Computed values

compound, symmetry, case, theory, remark, result
monoclinic CuCdMn2O6, "C2/m, No. 12", -, r²SCAN+U, -, density 5.31 g/cm³; energy above competing phases 46 meV/atom
amorphous (SiO2)0.466(Al2O3)0.227(CaO)0.307, -, -, r²SCAN+rVV10, a learned potential made the glass, density 2.711 g/cm³; Young's modulus 82.017 GPa; mean coordination of the cations 4.590; mean bond length 1.938 Å; formation energy -3.182 eV/atom
amorphous 70TeO2-30B2O3 (mol%), -, -, r²SCAN+rVV10, a learned potential made the glass, density 4.49 g/cm³
monoclinic SnF3, "C2/c, No. 15", -, r²SCAN+rVV10, -, density 4.97 g/cm³; energy above competing phases -12 meV/atom; cohesive energy 4.14 eV/atom
VCrMn4Co6B6, Pmm2, -, r2SCAN, -, density 7.36 g/cm³; energy above competing phases 31 meV/atom; cohesive energy 5.18 eV/atom; states at Fermi level 0.36 per eV per atom
rhombohedral ZnSbAs, "R3m, No. 160", -, rev-vdW-DF2, -, density 6.50 g/cm³; energy above competing phases 215 meV/atom; states at Fermi level 0.36 per eV per atom
cubic Co16FeGe7O32, "P-43m, No. 215", -, r2SCAN, -, density 5.86 g/cm³; energy above competing phases 15 meV/atom; cohesive energy 4.99 eV/atom; states at Fermi level 0.25 per eV per atom
monoclinic CuTa2S6, "C2/m, No. 12", -, r²SCAN+rVV10, -, density 5.87 g/cm³
cubic In3AlO6, "Ia-3, No. 206", non-spin-polarized, r²SCAN+U, -, density 6.51 g/cm³
tetragonal ScPt8, "I4/mmm, No. 139", -, r²SCAN+rVV10, -, density 19.36 g/cm³; energy above competing phases -16 meV/atom; cohesive energy 6.43 eV/atom; states at Fermi level 0.97 per eV per atom
amorphous Si50S50 (at.%), -, -, r²SCAN+rVV10, a learned potential made the glass, density 1.97 g/cm³
trigonal MoWAl10, "P321, No. 150", "superlattice, 2/2 stacking", r2SCAN, -, density 5.030 g/cm³; mean distance to the nearest neighbour 2.734 Å; lattice constant a 4.871 Å; lattice constant c 17.66 Å; mean distance from W to its 12 nearest neighbours 2.774 Å; mean distance from Mo to its 12 nearest neighbours 2.773 Å
LiMoS2, P-1, -, r²SCAN+rVV10, -, density 4.55 g/cm³; energy above competing phases 1 meV/atom; cohesive energy 4.59 eV/atom
trigonal BaGa2TiO6, "P-31m, No. 162", -, r2SCAN, -, density 4.84 g/cm³; energy above competing phases 145 meV/atom; cohesive energy 5.55 eV/atom
LaHfN2, R-3m, -, r2SCAN, -, density 10.02 g/cm³; energy above competing phases -10 meV/atom; cohesive energy 6.74 eV/atom; states at Fermi level 0.27 per eV per atom
amorphous (ZnO)0.705(SnO2)0.259(Al2O3)0.036, -, -, r²SCAN+rVV10, a learned potential made the glass, density 5.82 g/cm³
rhombohedral BaZn2Al, "R-3m, No. 166", -, r2SCAN, -, density 4.882 g/cm³; mean distance to the nearest neighbour 2.833 Å; lattice constant a 4.417 Å; lattice constant c 17.82 Å; mean distance from the Zn site to its 6 nearest neighbours 2.688 Å
monoclinic Dy2MoO6, "P2/c, No. 13", -, r2SCAN, -, density 7.73 g/cm³
amorphous Ti28Mg23Cu21N28, -, -, r2SCAN, a learned potential made the glass; the alloy has partly unmixed; some cells are partly ordered, density 4.50 g/cm³
hexagonal Gd3YCd12, "P-6m2, No. 187", -, PBEsol, -, density 8.722 g/cm³; mean distance to the nearest neighbour 3.068 Å; lattice constant a 6.551 Å; lattice constant c 9.782 Å; mean distance from the Y site to its 12 nearest neighbours 3.201 Å
tetragonal Hf2TaC, "P4/nmm, No. 129", -, r2SCAN, -, density 13.79 g/cm³; energy above competing phases 42 meV/atom; cohesive energy 7.61 eV/atom; states at Fermi level 0.64 per eV per atom
triclinic NaMn3(CO3)4, "P-1, No. 2", -, r²SCAN+U, -, density 3.43 g/cm³; energy above competing phases 2 meV/atom
amorphous Fe75P15C10, -, -, r2SCAN, a learned potential made the glass, density 7.05 g/cm³
NbC8, P6/mmm, -, LDA, -, density 3.92 g/cm³; energy above competing phases 421 meV/atom; states at Fermi level 0.35 per eV per atom